Simulation summary

1. SrMnP2O7 in P21/c, no. 14: r²SCAN+U electron effective mass at 21° from [10−1] 0.56 m_0, electron effective mass perpendicular to that direction 0.60 m_0